Simulation summary

Ba7In2Se6F8 (space group C2/m), (100) surface, ending in Se over Se, BaIn, Ba, F, F and Se, from the bulk band edges by HSE => VBM depth below vacuum 6.50 eV